Calculated properties

r2SCAN with spin–orbit coupling gives GaPd14Ni in Amm2, no. 38 a bound on the energy product of 10 kJ/m³ and a spin magnetisation of 0.23 T.